## Ge–Si–Sb–Te glass (24 at.% Ge, 16 at.% Si, 15 at.% Sb and 45 at.% Te)
r2SCAN+rVV10 results
remark: a learned potential made the glass
dens.: 5.11 g/cc

## C2H6N8O3Pb in P21/c, No. 14
r2SCAN+rVV10 results
modulus of rigidity (G): 9.0 GPa
E-modulus: 24.6 GPa
ν: 0.37
mass per unit volume: 3.19 g/cc
incompressibility K: 26.0 GPa
elastic anisotropy (universal index): 3.6